Calculated properties

crystal, space group, method, K0 [GPa]
C10H7Br2NO2, P-1, r2SCAN+rVV10, 13